Computed values

Within DFT-r2SCAN, C1 Sb2 Sc4 [I4/mmm, #139] is found to have a magnetisation of 0.095 T and a spin polarisation at Fermi level of 30 %.
CaZrV2O8 [I-4m2] was studied in DFT-r2SCAN, where its rms displacement along one axis at 298 K (Ca) equals 0.075 Å, its rms displacement along one axis at 298 K (Zr) equals 0.068 Å, its rms displacement along one axis at 298 K (V) equals 0.067 Å and its rms displacement along one axis at 298 K (O) equals 0.096 Å.
Within DFT-r2SCAN, Cu2 Dy1 O4 Tm1 [P-3m1, #164] is found to have an electron density of states mass of 1.0 m_e, an effective density of conduction states at 300 K of 2.5e+19 per cm³, a distance to the next conduction band of 0.62 eV, a hole mass of 3.4 m_e, a hole density of states mass of 14 m_e and an effective density of valence states at 300 K of 1.2e+21 per cm³.
Within DFT-HSE06, YZr2B6 [P6/mmm] is found to have a calculated band gap of 0.00 eV.
Within DFT-r2SCAN, Ag1 Ga2 Zn1 [Pmna, #53] is found to have a field gradient Vzz (Ag) of 7.40 ×10²¹ V/m², a field gradient's asymmetry (Ag) of 0.30, a field gradient Vzz (Zn) of 5.20 ×10²¹ V/m², a field gradient's asymmetry (Zn) of 0.14, a quadrupole coupling size (Zn) of 15.3 MHz and a highest NQR line (Zn) of 4.59 MHz.
Cl4 I3 Nb3 Te1 [P3m1, #156] was studied in rev-vdW-DF2, where its energy of formation equals -0.99 eV per atom.
Mn2CoSn [F-43m] was studied in DFT-r2SCAN, where its energy of formation equals -0.03 eV per atom.
LuMgTiH7 [P4mm] was studied in r2SCAN+rVV10, where its net moment equals 0.00 μB per atom.
Within DFT-r2SCAN, Ca1 O6 Te1 Ti1 [P312, #149] is found to have a shear modulus of 54 GPa and a Young's modulus of 139 GPa.
Within r2SCAN+rVV10 shifted to the HSE06 gap, C6HCl6N [Pbcm, #57] is found to have a refractive index at long wavelengths of 1.83, an electronic permittivity of 3.37, a refractive index at 589 nm of 1.88, a birefringence at long wavelengths of 0.328, a birefringence at 589 nm of 0.373 and a Abbe number of 24.
Within r2SCAN+rVV10, belloite (Cu(OH)Cl) is found to have a nearest neighbours (O–H) of 0.98 Å, a nearest neighbours (Cu–O) of 1.97 Å and a nearest neighbours (H–Cl) of 2.25 Å.
Within DFT-r2SCAN, Sr6CaY2Cu6Ga3O21 [Cc] is found to have a states at the Fermi level of 0.091 per eV per atom.